Calculated properties

Crystal  Space group  Case  Functional  Result
gold indium sulfide (AuInS2)  Ibam  -  r2SCAN+rVV10 shifted to the HSE06 gap  calculated absorption onset relative to the band gap 0.57 eV; direct absorption onset at α = 10 μm⁻¹ 3.35 eV; direct-transition absorption coefficient α(589 nm) 0.00 per μm; η_max of an ideal 0.5 μm thick solar cell (direct transitions only) 6.4 %
magnesium cadmium sulfide (MgCd3S4)  P-43m  Al_Mg, in the growth regime where the defect forms most readily  r2SCAN+rVV10 with HSE06 band edges  defect formation energy at the valence band maximum (q = +1) -2.11 eV; defect formation energy at the valence band maximum (q = 0) 0.55 eV
Sc-Mg-Cu compound Sc4MgCu5  P4/mmm  -  DFT (r2SCAN)  Re ε_r at 633 nm wavelength -4.0; absorptive part ε_2 of the complex permittivity for 633 nm light 9.1
Ca2Ti6O11N2  Cm  -  DFT (r2SCAN)  electron band mass 1.80 m_e